First-principles data

At the DFT (r2SCAN) level, calcium palladium aluminum silicide (CaPdAlSi) in #160 shows a density of states N(E) averaged over approximately EF ± 0.4 eV of 0.424 states/eV per atom. At the DFT (r2SCAN) level, Ca2GeB2O7 in P-421m shows a static dielectric constant of 10. According to OFR2, gold zinc antimonide (Au5ZnSb) in #123 has a density of states N(E) averaged over approximately EF ± 0.4 eV of 0.392 states/eV per atom. At the DFT (r2SCAN) level, Sr2Pd3Ag4 in Fmmm shows a mean atomic volume of 20 Å3/atom. At the r²SCAN+SOC level, the (1 0 0) facet of intermetallic SrCa2Pd2 in #127 (3.9 Å thick layer) shows a surface formation energy of 0.7 J/m^2. At the DFT (r2SCAN) level, LaY2Co in Cmcm shows an electric field gradient Vzz at La of -8.90 ×10²¹ V/m², a (Vxx − Vyy)/Vzz at the La site of 0.80, an unsigned quadrupole coupling constant (QCC) of La of 44.3 MHz, a highest La NQR frequency of 8.84 MHz, an electric field gradient Vzz at Y of -2.27 ×10²¹ V/m² and a (Vxx − Vyy)/Vzz at the Y site of 0.84. At the DFT (r2SCAN) level, intermetallic Ti5Sn3 in #193 (T = 300 K) shows a median mean free path of heat carriers of 24 nm, a median phonon group velocity (heat-carrying modes) of 2.2 km s⁻¹ and a median heat-carrier lifetime of 10 ps. According to DFT (r2SCAN), intermetallic MgZrZn in #107 has a PDOS(EF) of zirconium 4d orbitals per eV per atom of Zr of 1.18 and a PDOS(EF) of zinc 3d orbitals per eV per atom of Zn of 0.013.